First-principles data

DFT (r2SCAN) predicts that Co21In2B6 (space group Fm-3m) has a mean Co Bader volume of 10.4 Å^3, a mean In Bader volume of 14.2 Å^3 and a mean B Bader volume of 7.6 Å^3.

DFT (r2SCAN) predicts that Ho2Ni2Sn (space group P4/mbm) has a mean Ho Bader volume of 16.1 Å^3, a mean Ni Bader volume of 18.3 Å^3 and a mean Sn Bader volume of 27.4 Å^3.

DFT (r2SCAN) gives ordered Mg0.5Zn0.5AgGa (space group P21/m) a mean Mg Bader volume of 7.8 Å^3, a mean Ag Bader volume of 24.2 Å^3, a mean Zn Bader volume of 17.2 Å^3 and a mean Ga Bader volume of 18.0 Å^3.

r2SCAN+rVV10 predicts that GeVSe4 (space group P2/m) has a mean Ge Bader volume of 13.1 Å^3, a mean V Bader volume of 9.9 Å^3 and a mean Se Bader volume of 27.5 Å^3.

r2SCAN+rVV10 gives Gd6IrCl10 (space group P-1) a mean Gd Bader volume of 18.1 Å^3, a mean Ir Bader volume of 34.7 Å^3 and a mean Cl Bader volume of 32.7 Å^3.

DFT (r2SCAN) gives Ti4CuInC2 (space group P-6m2) a mean Ti Bader volume of 10.0 Å^3, a mean Cu Bader volume of 20.1 Å^3, a mean In Bader volume of 25.2 Å^3 and a mean C Bader volume of 13.3 Å^3.

r2SCAN+rVV10 predicts that La5PtSe4 (space group I4/mmm) has a mean La Bader volume of 23.1 Å^3, a mean Pt Bader volume of 35.0 Å^3 and a mean Se Bader volume of 32.5 Å^3.

DFT (r2SCAN) predicts that Ti5NbIn2 (space group I4/mmm) has a mean Ti Bader volume of 14.1 Å^3, a mean Nb Bader volume of 24.8 Å^3 and a mean In Bader volume of 25.7 Å^3.

r2SCAN+U+rVV10 gives NH4Fe(HCO2)Cl2 (space group C2/c) a mean N Bader volume of 16.1 Å^3, a mean H Bader volume of 3.4 Å^3, a mean Fe Bader volume of 10.3 Å^3, a mean C Bader volume of 6.6 Å^3, a mean O Bader volume of 15.8 Å^3 and a mean Cl Bader volume of 29.9 Å^3.

DFT (r2SCAN) predicts that Li2CaIn (space group Fm-3m) has a mean Li Bader volume of 4.1 Å^3, a mean Ca Bader volume of 17.1 Å^3 and a mean In Bader volume of 62.8 Å^3.

r2SCAN+rVV10 predicts that YSnBr5 (space group P21/m) has a mean Y Bader volume of 14.9 Å^3, a mean Sn Bader volume of 23.2 Å^3 and a mean Br Bader volume of 35.5 Å^3.

r2SCAN+rVV10 gives K3Ac2NpTe6 (space group C2/m) a mean K Bader volume of 22.8 Å^3, a mean Ac Bader volume of 27.5 Å^3, a mean Np Bader volume of 24.7 Å^3 and a mean Te Bader volume of 54.3 Å^3.